Mg4AgGa in C2/m by r²SCAN => lightness (L*) 93, CIELAB a* 1, yellowness (b*) -1, chroma (C*ab) 1
ScHfIn6 in P4/mmm by r²SCAN => lightness (L*) 84, CIELAB a* -1, yellowness (b*) 5, chroma (C*ab) 5
CoNi3P2 in Ibam by r²SCAN => lightness (L*) 75, CIELAB a* 2, yellowness (b*) -1, chroma (C*ab) 2
Mg3Ni2Ga9 in Immm by r²SCAN => lightness (L*) 84, CIELAB a* 0.00, yellowness (b*) 1, chroma (C*ab) 1
Pt2NiAl in I4/mmm by r²SCAN => lightness (L*) 81, CIELAB a* -1, yellowness (b*) 0.00, chroma (C*ab) 1
Mg5PdIn6 in Immm by r²SCAN => lightness (L*) 91, CIELAB a* -3, yellowness (b*) -2, chroma (C*ab) 3
ScNi2Rh in P4/mmm by r²SCAN => lightness (L*) 79, CIELAB a* 0.00, yellowness (b*) -4, chroma (C*ab) 4
Sc3Ag2Al in Cmmm by r²SCAN => lightness (L*) 75, CIELAB a* 4, yellowness (b*) 4, chroma (C*ab) 5
BaHf2N3 in Immm by r²SCAN => lightness (L*) 50, CIELAB a* 5, yellowness (b*) -2, chroma (C*ab) 5
Ni2B in C2/m by r²SCAN => lightness (L*) 80, CIELAB a* 1, yellowness (b*) 4, chroma (C*ab) 4
hcp Gd in P63/mmc by r²SCAN => lightness (L*) 77, CIELAB a* 4, yellowness (b*) 1, chroma (C*ab) 5